DFT results

With SevenNet-0+D3(BJ) (machine-learned potential), we obtain for Zn₃Sb₂O₆ (No. 14) a unit-cell volume of 684.9 Å³ and a number of atoms in the cell of 44.
Calculations on In₂ScAlO₆ (No. 12) with r²SCAN yield a unit-cell volume (Z = 2) of 220.6 Å³ and a volume per atom of 11.03 Å³.
With r²SCAN, we obtain for Be₂SbI (No. 33) a cell volume V (Z = 4) of 386.9 Å³.
With GGA-PBEsol, we obtain for CsAu(IO₃)₄ (No. 1) a volume of the conventional unit cell of 311.4 Å³, a number of formula units Z of 1 and a volume per atom of 17.30 Å³.
With r²SCAN, we obtain for Ag2SiSe3 (P21/c) a conventional cell volume of 585.1 Å³ and a number of formula units Z of 4.
Calculations on LaZrPd₂Ge₂ (No. 164) with r²SCAN yield a unit-cell volume of 121.1 Å³, a number of atoms in the cell of 6 and a volume per atom of 20.18 Å³.
With PET-MAD-S 1.6 (machine-learned potential), we obtain for SrPtAs (No. 109) a unit cell volume of 280.7 Å³ and a number of atoms in the cell of 12.
With GGA-PBE, we obtain for InN a volume of the unit cell of 63.94 Å³ and a number of formula units Z of 2.
Calculations on YInSc₂Te₂ (No. 99) with PET-OMAD-S (machine-learned potential) yield a cell volume of 152.4 Å³ and a number of formula units Z of 1.
With GGA-PBEsol, we obtain for Ca₃ScAu₄ (No. 123) a conventional cell volume (8 atoms) of 173.9 Å³.
Calculations on Cs₂SnI₆ double perovskite with vdW-DF2 yield a cell volume V (36 atoms) of 1756 Å³.
Calculations on ScReZn (No. 160) with r²SCAN yield a conventional cell volume (hexagonal axes, 36 atoms) of 611.3 Å³.